Reported measurements

ErH3 (fcc, Fm-3m, Z = 4, high-pressure phase, extrapolated to ambient pressure, X-ray diffraction) | lab-measured | unit cell volume 143.1 Å³, or 8.94 Å³ per atom